Calculated properties

1. BS in P-3m1, carriers: electrons: PBEsol, with the gap widened to HSE06's electronic part of the relative permittivity after widening the bandgap to that of HSE06 5.7, static relative permittivity εr with the bandgap opened to match HSE06 6.0